a-Ti16Zr9.7Si7.7O66.7; r2SCAN+rVV10 (remark: a learned potential made the glass; this method failed its lab check; its conductivities tend to be low); κ_AF(600 K) 1.13 W/mK
amorphous Ge31Se63Te6; r2SCAN+rVV10 (remark: a learned potential made the glass; this method failed its lab check; its conductivities tend to be low); κ_AF(600 K) 0.143 W/mK